Compound  Space group  Method  Result
TaPt6Si4  P-6m2  optB88-vdW  cell volume V 171.2 Å³; number of atoms in the cell 11
HgZn4S3Te2  No. 8  DFT-HSE06  cell volume V 486.9 Å³; number of formula units Z 2
LaRhAuZn  No. 51  r²SCAN+rVV10  cell volume V (Z = 2) 157.7 Å³; volume per atom 19.71 Å³
FeAl2Si  No. 194  SevenNet-l3i5 (machine-learned potential)  cell volume V (Z = 2) 108.4 Å³; volume per atom 13.55 Å³
C28H36N2O4S2  No. 2  r²SCAN+rVV10  cell volume V 615.6 Å³; number of atoms in the cell 72
TlSe-type In0.5Ga0.5Se  -  N12  cell volume V 402.7 Å³; number of atoms in the cell 16
Ga4C2SSe  No. 82  DFT-PBEsol  cell volume V 259.8 Å³; number of formula units Z 2
Ba2GeAs2  P21/c  PET-OMAD-S (machine-learned potential)  cell volume V 612.6 Å³; number of formula units Z 4